First-principles data

When Si vacancy in Mg2Si2AsP3 (C2) is calculated with r2SCAN with HSE06 band edges (remark: further charges may be stable), the (2+/+) defect level above the top of the valence band is 0.68 eV, the (2+/+) defect level below the bottom of the conduction band is 1.25 eV, the (+/0) defect level above the top of the valence band is 0.82 eV, the (+/0) defect level below the bottom of the conduction band is 1.11 eV, the (0/2−) defect level above the top of the valence band is 1.87 eV and the (0/2−) defect level below the bottom of the conduction band is 0.06 eV.

When monoclinic C12H9ClN4O3 (Cc, no. 9) is calculated with r2SCAN+rVV10, the energy above the convex hull is 389 meV atom⁻¹, the crystal binding energy relative to isolated atoms is 5.01 eV/atom and the mass density is 1.58 g cm⁻³.

We ran r²SCAN on Cs2Pt(IO3)6 (R-3) and found that its principal EFG component Vzz at the Cs site is 5.14 ×10²¹ V/m², its EFG asymmetry (Cs) is 0.00, its absolute value of eQV_zz/h at the cesium nucleus is 0.426 MHz, its frequency of the uppermost Cs NQR line is 0.091 MHz, its principal EFG component Vzz at the I site is -53.8 ×10²¹ V/m² and its EFG asymmetry (I) is 0.32.

We ran SCAN+rVV10 on tetragonal VNbTaO6 (P42nm, no. 102) (remark: not the ground state) and found that its max. atomic spin moment ms is 2.353 μ_B.

We ran r²SCAN on tetragonal Mn6Ge2N (P-4m2, no. 115) (remark: metallic, and in good metals electrons carry most of the heat) and found that its Debye temp. is 401 K and its κL,min is 1.0 W/(m·K).

We ran r²SCAN on tetragonal Mg5Au3 (I4/mcm, no. 140) and found that its CIELAB lightness L* is 93, its CIELAB a* (+ red, − green) is 0.00, its b* coordinate in CIELAB colour space is 2 and its CIE 1976 a,b chroma is 2.

When MgSnCl6 (P312) is calculated with HSE06+BSE, the binding energy of the lowest zero-momentum exciton is 0.816 eV and the E_opt (first bright exciton) is 2.491 eV.

When fluorine replacing selenium (F_{Se}) in tetragonal Cu2MoSe4 (P-42m, no. 111) (growth conditions most conducive to defect formation) is calculated with r2SCAN+rVV10 with HSE06 band edges (remark: further charges may be stable), the ΔEf(q = +1) with the Fermi energy at the VBM is 0.92 eV and the ΔEf(q = -1) with the Fermi energy at the VBM is 3.12 eV.